r2SCAN run on hexagonal Ni2SnTe [P-6m2] finished: ΔH_f = -0.2 eV per atom
PET-MAD (a learned potential that was trained on r2SCAN), at its own relaxed structure and not DFT's run on Pd2ZrGa [Fm-3m] finished: V/N = 16 Å3/atom
r2SCAN + SOC run on trigonal Cs3CaSn2F9 [P-3m1] finished: r2SCAN gap with SOC = 3.18 eV
r2SCAN+U+rVV10 shifted to the HSE06 gap run on monoclinic Co(H2SeO3)2Cl2·2H2O [P2_1/c] finished: long-wavelength refractive index = 1.77, optical permittivity ε_opt = 3.14, n(589 nm) = 1.80, Δn (long-wavelength limit) = 0.105, Δn(589 nm) = 0.121, Abbe value = 36